DFT results

Crystal, Symmetry, System, Functional, Remark, Pair interaction energy E_int (negative values indicate attraction) [eV]
tetragonal Mg₅Pt₂₀Zn₁₃Sn₂, I4, close pair, r2SCAN+D3(BJ)-ATM, doubtful, 0.271